Task: estimate the r²SCAN result for orthorhombic Mg3UN4 (Cmmm).
Answer: conventional cell volume (Z = 2) 185.8 Å³

Q: What does r²SCAN give for tetragonal SnZn4Se5 (I4/mmm)?
A: The conventional cell volume is 409.8 Å³ and the number of formula units Z is 2.

Q: What does MS2 give for LaGaGe (P6/mmm)?
A: The conventional cell volume is 137.8 Å³ and the number of formula units Z is 2.

Task: estimate the r²SCAN result for monoclinic CoNi3Si4 (P2_1/m).
Answer: conventional cell volume 188.8 Å³ and number of formula units Z 2